First-principles data

* Al2CdZn2 (I4/mmm): DFT (LDA) cell volume V (Z = 2) 172.5 Å³
* Mg4ZnO5 (I4/m): DFT-PBEsol unit cell volume 188.2 Å³, number of atoms in the cell 20, volume per atom 9.412 Å³
* WNbO5 (P2/m): r2SCAN+U cell volume V (28 atoms) 381.9 Å³
* Cu2AgPTe4 (Ama2): DFT-PBEsol (remark: doubtful: it relaxed to a cell whose proportions differ from the given one's by over 8%) unit-cell volume 835.4 Å³, number of atoms in the cell 32, volume per atom 26.11 Å³
* GaB3N3P (P3m1): PBE+D3(BJ) unit-cell volume 88.40 Å³, number of atoms in the cell 8
* TiSi5C6 (P3m1): hybrid DFT (HSE06) cell volume (Z = 1) 128.5 Å³
* Pd2La2GeAs (P-6m2): DFT (r2SCAN) unit cell volume 137.0 Å³, number of atoms in the cell 6, volume per atom 22.84 Å³
* PdPt2IrSi4 (Pm): DFT (LDA) cell volume V (Z = 1) 115.2 Å³, volume per atom 14.40 Å³